DFT results

r2SCAN+rVV10 gives hexagonal BiBa2LiSe [P63/mmc] a formation energy of -1.56 eV per atom.
r2SCAN meta-GGA gives cubic GaRuCoTi [F-43m] an average Bader charge of Ti of 1.43 e, an average Bader charge of Co of -0.54 e, an average Bader charge of Ru of -1.10 e and an average Bader charge of Ga of 0.21 e.